Simulation summary

Crystal  Symmetry  Theory  Result
Hg2Ca2SiGe  P-6m2, hexagonal  hybrid DFT (HSE06)  unit-cell volume (6 atoms) 144.6 Å³; volume per atom 24.11 Å³
Ru3Ir5  I-4m2  DFT (r2SCAN)  unit-cell volume 222.9 Å³; number of atoms in the cell 16; volume per atom 13.93 Å³
AgAuZr2  I4/mmm, tetragonal  HSE12  unit cell volume 156.8 Å³; number of atoms in the cell 8
TaLi7O6  R3, rhombohedral  DFT (r2SCAN)  cell volume (hexagonal axes, Z = 3) 383.4 Å³; volume per atom 9.129 Å³
Ni3VSi8  Cmmm, orthorhombic  DFT (PBEsol)  unit cell volume 323.6 Å³; number of atoms in the cell 24
Ti4Pd3PtGe4  P-43m  DFT (PBEsol)  unit cell volume (Z = 1) 204.7 Å³
Ba2La2Cu2Ti2O11  P4/mmm  DFT (r2SCAN)  volume of the conventional unit cell 245.1 Å³; number of atoms in the cell 19
Co8MnTi2Hf  R3m, rhombohedral  DFT (r2SCAN)  unit-cell volume (hexagonal axes) 455.4 Å³; number of formula units Z 3
Zr3Sc7Cs3S15  Cm, monoclinic  DFT (r2SCAN)  conventional cell volume 1365 Å³; number of formula units Z 2
rock salt scandium mononitride  Fm-3m, cubic  HISS  volume of the conventional unit cell 90.00 Å³; number of atoms in the cell 8
Na2KSb  Fm-3m, cubic  DFT (LDA)  volume of the conventional unit cell (Z = 4) 424.4 Å³; volume per atom 26.53 Å³
Cs2LaBiS4  P2/m  r²SCAN0  volume of the unit cell (Z = 1) 251.8 Å³
NaLaS2 (sodium lanthanum disulfide)  R-3m, rhombohedral  MACE-MPA-0 (machine-learned potential)  cell volume (hexagonal axes, 12 atoms) 313.3 Å³
Zn2IrLa  Cmcm, orthorhombic  DFT (r2SCAN)  cell volume V (Z = 4) 316.2 Å³
MnP2O7  Pa-3, cubic  r²SCAN+U  volume of the unit cell 489.2 Å³; number of atoms in the cell 40; volume per atom 12.23 Å³
InRh2Ta  Fm-3m, cubic  OFR2  cell volume V (16 atoms) 255.7 Å³; volume per atom 15.98 Å³
InVO4  Cmcm  DFT (PBE)  conventional cell volume 339.6 Å³; number of atoms in the cell 24; volume per atom 14.15 Å³
CaB2C6  P6/mmm, hexagonal  hybrid DFT (HSE06)  volume of the unit cell 103.2 Å³; number of atoms in the cell 9; volume per atom 11.47 Å³
CdMgSi2As4  Ama2, orthorhombic  PET-MAD-S 1.6 (machine-learned potential)  unit cell volume 775.2 Å³; number of formula units Z 4
HfZnGa2  P4/mmm  DFT (LDA)  cell volume (4 atoms) 61.62 Å³; volume per atom 15.41 Å³
Sn2Ru2LaY  P4mm, tetragonal  r²SCAN+SOC  unit-cell volume (6 atoms) 144.7 Å³
Li2SiSeS2  Cc, monoclinic  hybrid DFT (HSE06)  conventional cell volume 496.2 Å³; number of formula units Z 4
4H-germanium carbide  -  hybrid DFT (HSE06)  unit cell volume 94.60 Å³; number of formula units Z 4
GaMgLaTe4  Ama2, orthorhombic  r²SCAN+rVV10  conventional cell volume (Z = 4) 894.9 Å³
Al4Ba  I4/mmm, tetragonal  DFT (PBE)  unit cell volume 236.5 Å³; number of atoms in the cell 10; volume per atom 23.65 Å³
Pb2SnTiO6  Pmm2  SevenNet-0 (machine-learned potential)  unit cell volume 137.7 Å³; number of atoms in the cell 10; volume per atom 13.77 Å³
W4NiCuO11Te2  I-4m2, tetragonal  DFT (r2SCAN)  volume of the conventional unit cell (38 atoms) 601.9 Å³
In2AsSb  P1, triclinic  DFT (PBEsol)  cell volume V 248.5 Å³; number of formula units Z 2; volume per atom 31.06 Å³
fluorite-type PtSn2  Fm-3m  DFT (PBE)  cell volume V 281.4 Å³; number of atoms in the cell 12
FeNa2Cl4  Pbam, orthorhombic  r²SCAN+U+rVV10  volume of the unit cell 301.1 Å³; number of atoms in the cell 14
AgCuCl2  R-3m  DFT (PBE)  unit cell volume (hexagonal axes) 231.6 Å³; number of atoms in the cell 12; volume per atom 19.30 Å³
C5H10CdN4O4S2  P2_12_12_1, orthorhombic  r²SCAN+D3(BJ)  cell volume 1125 Å³; number of formula units Z 4